Calculated properties

When SrAuPtSi2 (I-4m2) is calculated with PET-OMAD-S (machine-learned potential), the unit cell volume is 186.3 Å³, the number of formula units Z is 2 and the volume per atom is 18.63 Å³.
We ran LDA on magnesium cyanamide (P63/mmc) and found that its unit cell volume is 83.47 Å³ and its number of formula units Z is 2.
We ran r²SCAN on niobium pentoxide (Pmmn) and found that its unit cell volume (14 atoms) is 196.2 Å³.
When sodium hydrosulfide (Cmcm) is calculated with PET-OMat-S (machine-learned potential), the unit cell volume (12 atoms) is 208.6 Å³.
When S4SiZn2 (I-42d) is calculated with SevenNet-0 (machine-learned potential), the unit cell volume (Z = 4) is 579.6 Å³.
When AuSrTe3V (P21/m) is calculated with r2SCAN+rVV10, the unit cell volume (12 atoms) is 326.4 Å³ and the volume per atom is 27.20 Å³.
We ran optB88-vdW on CoFe (Cmmm) and found that its unit cell volume is 45.16 Å³ and its number of atoms in the cell is 4.
We ran r²SCAN on Al2Ga2PSb3 (Cmm2) and found that its unit cell volume is 427.9 Å³, its number of formula units Z is 2 and its volume per atom is 26.74 Å³.
When NiP4Si3 (I-42m) is calculated with PBEsol, the unit cell volume is 277.0 Å³ and the number of formula units Z is 2.
When 1T-hafnium diselenide is calculated with r2SCAN+rVV10, the unit cell volume (3 atoms) is 75.56 Å³.
We ran r2SCAN+D3(BJ) on Hf5SSe9 (P3m1) and found that its unit cell volume is 373.9 Å³ and its number of atoms in the cell is 15.
We ran PBE+D3(BJ) on zincblende germanium carbide (F-43m) and found that its unit cell volume is 95.66 Å³, its number of formula units Z is 4 and its volume per atom is 11.96 Å³.